Simulation summary

[PBEsol] monoclinic InGaBAlP₄ (Pm, monoclinic), uniaxial [001] strain of -3.6%, laterally clamped: lowest optical phonon frequency at Γ (imaginary shown as negative) = 52.71 cm^-1
[rVV10] SnWMoS6 (Cm), -1% uniaxial strain along [010]: lowest optical phonon frequency at Γ (imaginary shown as negative) = 38.07 cm^-1
[LDA] GaBi3Se3Te3 (Pm): lowest optical phonon frequency at Γ (imaginary shown as negative) = -44.40 cm^-1
[PBEsol] orthorhombic MgCaZn₃O₅ (Imm2, orthorhombic): lowest optical phonon frequency at Γ (imaginary shown as negative) = 69.60 cm^-1, mean electronic dielectric constant ε∞ = 4.194, directionally averaged long-wavelength refractive index = 2.048
[LDA] tetragonal PbGeAs₂ (I-42d, tetragonal): lowest optical phonon frequency at Γ (imaginary shown as negative) = 34.62 cm^-1
[SevenNet-l3i5 (machine-learned potential)] hexagonal In₂O₃ (P6₃/mmc, hexagonal), P = 4 GPa: lowest optical phonon frequency at Γ (imaginary shown as negative) = 65.39 cm^-1
[PBEsol] tetragonal BaPt₂Zn₂ (I4/mmm, tetragonal): lowest optical phonon frequency at Γ (imaginary shown as negative) = 60.72 cm^-1, phonon contribution to the basal-plane electrical resistivity at 300 K = 17.50 uOhm cm, ρph(300 K) along c = 18.04 uOhm cm, λep = 0.299, electron mean free path λ (300 K) = 10.16 nm
[r²SCAN] rhombohedral In₂B₂P₃As (R3m, rhombohedral): lowest optical phonon frequency at Γ (imaginary shown as negative) = 33.70 cm^-1
[PBEsol] hexagonal MoRh (P-6m2, hexagonal): lowest optical phonon frequency at Γ (imaginary shown as negative) = 158.9 cm^-1, phonon contribution to the basal-plane electrical resistivity at 300 K = 11.33 uOhm cm, ρph(300 K) along c = 15.14 uOhm cm, λep = 0.559, electron mean free path λ (300 K) = 5.401 nm
[PBEsol] Hg4S2SeTe (Amm2): lowest optical phonon frequency at Γ (imaginary shown as negative) = 14.00 cm^-1
[r2SCAN+D3(BJ)] Zn6TiO8 (Fm-3m): lowest optical phonon frequency at Γ (imaginary shown as negative) = 68.78 cm^-1, mean electronic dielectric constant ε∞ = 4.692, directionally averaged long-wavelength refractive index = 2.166, birefringence (ne − no) = 0.000
[PET-MAD-S 1.6 (machine-learned potential)] orthorhombic TiWGe₂Si₂ (F222, orthorhombic): lowest optical phonon frequency at Γ (imaginary shown as negative) = 126.3 cm^-1
[HSE06] ScRhTe (F-43m): lowest optical phonon frequency at Γ (imaginary shown as negative) = 174.5 cm^-1
[PBEsol] Pb2CdSnTe4 (P4mm), -0.8% biaxial strain in the (110) plane: lowest optical phonon frequency at Γ (imaginary shown as negative) = -29.04 cm^-1
[r²SCAN] trigonal CdHgMn₂Te₄ (P3m1, trigonal) (remark: not the ground state): lowest optical phonon frequency at Γ (imaginary shown as negative) = 20.11 cm^-1
[PET-MAD-S 1.6+D3(BJ) (machine-learned potential)] triclinic C₅H₄N₂O₃S₂ (P-1, triclinic), P = 1.5 GPa (remark: doubtful: it relaxed to a cell whose proportions differ from the given one's by over 8%): lowest optical phonon frequency at Γ (imaginary shown as negative) = 72.47 cm^-1
[PET-OMat-S (machine-learned potential)] trigonal SrMgRh₂Ge₂ (P-3m1, trigonal): lowest optical phonon frequency at Γ (imaginary shown as negative) = 98.59 cm^-1
[PET-MAD-S 1.6 (machine-learned potential)] rhombohedral AuInSe₂ (R3m, rhombohedral): lowest optical phonon frequency at Γ (imaginary shown as negative) = -36.81 cm^-1
[PBEsol] Ag2In2SeS3 (C2), +1.5% biaxial strain in the (001) plane: lowest optical phonon frequency at Γ (imaginary shown as negative) = 31.52 cm^-1
[rev-vdW-DF2] trigonal HfSnSe₄ (P-3m1, trigonal), (0001) plane strained biaxially by +1%: lowest optical phonon frequency at Γ (imaginary shown as negative) = 22.49 cm^-1
[GFN1-xTB (tight binding)] hexagonal ordered Si₀.₅Sn₀.₅ (P6₃mc, hexagonal): lowest optical phonon frequency at Γ (imaginary shown as negative) = 21.81 cm^-1
[r²SCAN] tetragonal BaMnSb (P4/nmm, tetragonal) (remark: not the ground state): lowest optical phonon frequency at Γ (imaginary shown as negative) = 50.80 cm^-1
[PBEsol] Ba3Ti2Te6 (I4/mmm): lowest optical phonon frequency at Γ (imaginary shown as negative) = 25.16 cm^-1
[r²SCAN] tetragonal Mg₄GeSe₅ (I4/m, tetragonal): lowest optical phonon frequency at Γ (imaginary shown as negative) = -51.62 cm^-1